Crystal, Space group, System, Functional, Remark, Result
La2RhAgZn4, Amm2, -, r²SCAN, -, E_f -0.4 eV/atom
Pd-Pt-Ag-Zn compound PdPtAgZn, "P4mm, No. 99", -, r²SCAN, -, interband imaginary permittivity ε″ at 0.5 eV 16; interband imaginary permittivity ε″ at 0.75 eV 12; interband imaginary permittivity ε″ at 1 eV 13; interband imaginary permittivity ε″ at 1.25 eV 12; interband imaginary permittivity ε″ at 1.5 eV 15; interband imaginary permittivity ε″ at 2 eV 15
BiPb₂SbO₈, "Cmmm, No. 65", -, r²SCAN, -, electron density-of-states effective mass 1.2 m0; CB effective density of states at 300 K 3.3e+19 per cm³; energy of the next conduction band above the lowest one 1.17 eV; hole effective mass mp* 0.57 m0; effective hole mass for density of states calculations 2.1 m0; VB effective density of states at 300 K 7.6e+19 per cm³
LaLuP₂O₈, "I4̄m2, No. 119", -, HSE, -, E_f -3.1 eV/atom
zinc-blende aluminum phosphide, "F4̄3m, No. 216", -1% biaxial strain in the (110) plane, OFR2, -, mean atomic volume 20 A^3/atom
"amorphous Si₃₈B₃₇H₂₅ (at.%, ρ = 2.259 g/cm³)", -, -, r2SCAN with HSE06's shift, a learned potential made the glass; this method failed a lab check: refractive index, refractive index at 633 nm 3.569
Ti-Ga-Al compound Ti₂Ga₃Al, "I4̄m2, No. 119", spin-orbit: if heavy, r2SCAN with the coupling to phonons, -, "r2SCAN electronic specific heat coefficient γ, including any spin-orbit correction 4.43 mJ/(mol K²)"
Ca-Ni-Sn compound Ca₇Ni₄Sn₁₃, "P4/m, No. 83", "(100) facet, outermost layer half a layer of Ca, subsurface Sn", r²SCAN, -, work function Φ 3.2 eV